Computed values

CrBaF6 [R-3m]; DFT-PBEsol (remark: without LO-TO splitting); highest-frequency Γ mode without LO–TO splitting: 604 cm-1
AlTi2N MAX phase, +1% biaxial strain in the (0001) plane; DFT (LDA) (remark: without LO-TO splitting); highest-frequency Γ mode without LO–TO splitting: 621 cm-1
La2Ni2Sn [C2/c]; DFT-r2SCAN; plasma frequency ω_p: 1.74 eV; r.m.s. Fermi speed: 2.11 ×10⁵ m/s; ρλ: 37.1 ×10⁻¹⁶ Ω m²; lowest Drude plasma frequency: 1.38 eV; largest principal plasma frequency: 2.00 eV; product of resistivity and electron mean free path along the most favourable axis: 29.6 ×10⁻¹⁶ Ω m²
D022 Ni3V [I4/mmm]; HSEsol; softest optical mode frequency at q = 0 (negative if unstable): 209.4 cm-1
Fd-3m LaMg2(100)/P212121 BaGeO3(001); r²SCAN+rVV10 (remark: this method failed a lab check: work of separation); work of separation per unit area: 0.90 J m⁻²
Sn2IrNiCa2 [Ibam]; DFT-r2SCAN; mean Bader atomic volume of calcium: 15.1 Å3; mean Bader atomic volume of nickel: 16.3 Å3; mean Bader atomic volume of iridium: 24.5 Å3; mean Bader atomic volume of tin: 33.0 Å3
Zn3SeTe2 [I-4m2]; DFT-PBEsol; volume: 26.0 Å3/atom
I4/mcm TlInTe2(110)/P-3m1 Nd2O2Se(0001); r²SCAN+rVV10; work of separation per unit area: 0.33 J m⁻²; shortest nearest-neighbor distance across the interface: 3.12 Å; interface dipole potential: -0.13 eV
YCoC6N6 [P63/mmc], Al at an interstitial site (Al_i); DFT-r2SCAN; interstitial aluminum binding energy: -2.80 eV; voltage on addition of one Al atom: -0.93 V; ΔV on adding one Al atom: 2.7 Å3; net cell magnetic moment change ΔM for one added Al atom: 1 Bohr magnetons
BiAcK2Te4 [P2/m]; LAK (remark: doubtful); CBM effective mass: 0.25 mₑ
Li2IrGa [F-43m]; DFT-r2SCAN; N(E_F) with SOC: 0.29 per eV per atom
RbLaGeC4N8 [I-4]; r²SCAN shifted to the HSE06 gap; RI at 589 nm (polarization ⊥ c): 1.91; refractive index n_c at 589 nm: 1.66